Computed values

PET-OMAD-S (machine-learned potential) gives hexagonal MoN₂Zn (P6₃mc, no. 186) a unit cell volume (8 atoms) of 83.02 Å³.

DFT (PBE) predicts that rhombohedral GaInO₃ (R3̄, no. 148) has a volume of the unit cell (hexagonal axes, 30 atoms) of 346.2 Å³.

r²SCAN+rVV10 gives rhombohedral I₂La₂Te (R3̄m, no. 166) a unit cell volume (hexagonal axes, Z = 3) of 573.0 Å³ and a volume per atom of 38.20 Å³.

PET-OMat-S (machine-learned potential) gives monoclinic Co₂NiPt₃ (C2/m, no. 12) a cell volume of 162.6 Å³ and a number of formula units Z of 2.

r²SCAN+rVV10 predicts that tetragonal As₂CdO₈Th (I4̄, no. 82) has a unit cell volume (24 atoms) of 292.3 Å³.

BLYP predicts that Ba3MgO (Pm-3m) has a volume of the conventional unit cell (Z = 1) of 183.0 Å³ and a volume per atom of 36.60 Å³.

DFT (PBEsol) predicts that cubic Co₄CuNi (F4̄3m, no. 216) has a unit cell volume of 269.7 Å³ and a number of formula units Z of 4.

SevenNet-0 (machine-learned potential) gives Cs2K2ZnSb2 (R-3m) a cell volume (hexagonal axes) of 1056 Å³ and a number of formula units Z of 3.

r2SCAN meta-GGA gives monoclinic B₂GeMgO₆ (C2/c, no. 15) a cell volume (40 atoms) of 348.0 Å³.

r2SCAN meta-GGA gives TaWMo2 (Immm) a volume of the conventional unit cell of 129.7 Å³ and a number of atoms in the cell of 8.

DFT (PBE) predicts that monoclinic AlAs₃Ga₃Sb (Cm, no. 8) has a unit cell volume (16 atoms) of 404.2 Å³.

r²SCAN+D3(BJ) predicts that rhombohedral stannic selenide (SnSe₂) (R3̄m, no. 166) has a unit-cell volume (hexagonal axes) of 240.5 Å³ and a number of formula units Z of 3.

r2SCAN meta-GGA predicts that rhombohedral CaLaNi₄ (R3̄m, no. 166) has a conventional cell volume (hexagonal axes) of 562.0 Å³, a number of atoms in the cell of 36 and a volume per atom of 15.61 Å³.

DFT-LDA predicts that rhombohedral sodium metaphosphate (NaPO₃) (R3m, no. 160) has a unit-cell volume (hexagonal axes, 15 atoms) of 197.8 Å³ and a volume per atom of 13.19 Å³.

PET-OMAD-S (machine-learned potential) gives trigonal CdSe₂Zn (P3m1, no. 156) a cell volume V of 100.8 Å³ and a number of atoms in the cell of 4.

vdW-DF2 predicts that orthorhombic BaCd₃O₄ (Cmmm, no. 65) has a unit cell volume of 265.1 Å³ and a number of formula units Z of 2.